Simulation summary

Pd7SnAs2Te2 in I4/mmm by DFT (r2SCAN) → avg. Bader charge (Pd) -0.19 e, avg. Bader charge (Sn) 0.82 e, avg. Bader charge (As) 0.16 e, avg. Bader charge (Te) 0.11 e
Cu₃LaPd₂ in P6/mmm by DFT (r2SCAN) → avg. Bader charge (La) 1.57 e, avg. Bader charge (Pd) -0.61 e, avg. Bader charge (Cu) -0.11 e
Y7Te2 in Pnma by r2SCAN+rVV10 → avg. Bader charge (Y) 0.50 e, avg. Bader charge (Te) -1.66 e
CaN₂Sr₃ in C2/m by r2SCAN+rVV10 → avg. Bader charge (Sr) 1.00 e, avg. Bader charge (Ca) 1.07 e, avg. Bader charge (N) -2.03 e
CuO₂SeSr₂ in P4/mmm by DFT (r2SCAN) → avg. Bader charge (Sr) 1.53 e, avg. Bader charge (Cu) 1.02 e, avg. Bader charge (O) -1.31 e, avg. Bader charge (Se) -1.47 e
Au₂Ho₅Sb in I4/mcm by DFT (r2SCAN) → avg. Bader charge (Ho) 1.35 e, avg. Bader charge (Au) -2.28 e, avg. Bader charge (Sb) -2.06 e
Br₇In₃S in P3m1 by r2SCAN+rVV10 → avg. Bader charge (In) 1.49 e, avg. Bader charge (S) -0.85 e, avg. Bader charge (Br) -0.52 e
Ag₃AuZn in C2/m by DFT (r2SCAN) → avg. Bader charge (Ag) 0.02 e, avg. Bader charge (Au) -0.52 e, avg. Bader charge (Zn) 0.46 e
Hf2Ru5ZnB2 in P4/mbm by DFT (r2SCAN) → avg. Bader charge (Hf) 1.74 e, avg. Bader charge (Ru) -0.58 e, avg. Bader charge (Zn) 0.14 e, avg. Bader charge (B) -0.35 e
CuPd₃Y₄ in Pmm2 by DFT (r2SCAN) → avg. Bader charge (Y) 1.62 e, avg. Bader charge (Pd) -1.71 e, avg. Bader charge (Cu) -1.34 e
Cl₆LiMoTl₂ in R3̄m by r2SCAN+U+rVV10 → avg. Bader charge (Li) 0.91 e, avg. Bader charge (Tl) 0.81 e, avg. Bader charge (Mo) 1.74 e, avg. Bader charge (Cl) -0.71 e
CoLa₄LiO₈ in Cmmm by r2SCAN+U → avg. Bader charge (Li) 0.89 e, avg. Bader charge (La) 2.11 e, avg. Bader charge (Co) 1.46 e, avg. Bader charge (O) -1.35 e
Ca₂Cu₃Ge₄Ir in P4̄m2 by DFT (r2SCAN) → avg. Bader charge (Ca) 1.42 e, avg. Bader charge (Ir) -1.06 e, avg. Bader charge (Cu) -0.24 e, avg. Bader charge (Ge) -0.26 e
Se₃SrY₂ in Immm by r2SCAN+rVV10 → avg. Bader charge (Sr) 1.38 e, avg. Bader charge (Y) 1.73 e, avg. Bader charge (Se) -1.61 e
CaHfTiPt2 in I-4m2 by DFT (r2SCAN) → avg. Bader charge (Ca) 1.42 e, avg. Bader charge (Hf) 1.55 e, avg. Bader charge (Ti) 1.38 e, avg. Bader charge (Pt) -2.17 e
ZnInSn in P-1 by DFT (r2SCAN) → avg. Bader charge (Zn) -0.14 e, avg. Bader charge (In) 0.10 e, avg. Bader charge (Sn) 0.03 e